HfSeH2 (R-3m, #166) / HSE06+D3(BJ) / calculated band gap: 1.13 eV
FeCoP2O7 (P1, #1) / r2SCAN+U / shear modulus: 53.8 GPa / Young's modulus: 141 GPa / Poisson ratio: 0.31 / density: 3.96 g/cm³ / hydrostatic bulk modulus: 113 GPa / universal anisotropy index: 1.4
GeNbTe6 (Pm, #6) / DFT-r2SCAN / bulk modulus: 25 GPa
2H-tungsten diselenide, Cl_Se / r2SCAN+rVV10 with HSE06 band edges / unpaired electrons (charge +1): 0.00 / unpaired electrons (charge 0): 1
Cu2Sr2S3 (C2/m, #12) / DFT-r2SCAN / bulk modulus: 40 GPa
CuPd7 (Fm-3m, #225) / DFT-r2SCAN / volume: 14.6 Å³/atom
MoYCa2O6 (P21/c, #14) / r2SCAN+U / field gradient Vzz (Mo): 7.30 ×10²¹ V/m² / field gradient's asymmetry (Mo): 0.29 / quadrupole coupling size (Mo): 3.88 MHz / highest NQR line (Mo): 1.15 MHz
Cs2PbThS4 (P2/m) / r2SCAN+rVV10 / elastic constant (C44): 23.5 GPa / elastic constant (C55): 21.8 GPa / elastic constant (C66): 24.1 GPa / elastic constant (C15): -8.4 GPa / elastic constant (C25): 10.1 GPa / elastic constant (C35): -0.6 GPa
Sn2CoFe (P2/m, #10) / DFT-PBEsol / net magnetic moment: 0.00 μB/atom
Zn4Pd2Sr3 (C2/m, #12) / DFT-r2SCAN / elastic constant (C11): 60.4 GPa / elastic constant (C12): 33.1 GPa / elastic constant (C13): 28.5 GPa / elastic constant (C22): 65.2 GPa / elastic constant (C23): 42.5 GPa / elastic constant (C33): 61.5 GPa
Fe2Sr2P2N (C2/m, #12) / DFT-r2SCAN / volume: 18.4 Å³/atom
InAlB8P6Sb4 (Pm, #6), uniaxial [010] strain of +2%, laterally clamped / DFT-HSE06 / calculated band gap: 0.88 eV
K2MnCl4F2 (C2/m) / r2SCAN+U / hole mass (along b): 0.99 m_e / hole mass (along c): 1.2 m_e / hole mass (normal to the bc plane): 24 m_e
Fm-3m YH2(111) on Fm-3m NiSi2(111) / r2SCAN+rVV10 / work of separation: 2.70 J/m² / shortest distance across: 3.04 Å / contact potential: -1.83 eV
LaGaO3/LaAl0.75Y0.25O3 on SrTiO3(001) / a dielectric-dependent hybrid + SOC (remark: this method failed a lab check: barrier for electrons) / electron barrier from the first layer into the second: 0.701 eV
SmK3O3 (Imma, #74) / DD-r2SCANH (remark: 4f levels left out) / calculated band gap: 4.14 eV